Calculated properties

r²SCAN predicts that CaCu2P2 (space group I4/mmm) has an electron occupation of the 3d subshell per copper atom of 9.7, a mean energy of the filled copper 3d states measured from the Fermi level of -4.14 eV, an electron occupation of the 3p subshell per phosphorus atom of 4.3 and a mean energy of the filled phosphorus 3p states measured from the Fermi level of -4.92 eV.
r²SCAN gives magnesiotaaffeite-2N'2S (Mg₃BeAl₈O₁₆) a nearest-neighbour Be–O distance of 1.60 Å, a nearest-neighbour Al–O distance of 1.79 Å and a nearest-neighbour Mg–O distance of 1.92 Å.